First-principles data

When a nitrogen-on-tellurium substitution in defect chalcopyrite Al2CdTe4 is calculated with r²SCAN+rVV10 with HSE06 band edges (remark: further charges may be stable), the zero phonon line (electron capture at charge 0) is 2.05 eV, the relaxation energy (electron capture at charge 0) is 0.44 eV, the mean phonon energy (electron capture at charge 0) is 20 meV, the lower bound on the Huang Rhys factor (electron capture at charge 0) is 21.7, the classical barrier to nonradiative capture (electron capture at charge 0) is 1.48 eV and the emission peak if radiative (electron capture at charge 0) is 1.61 eV.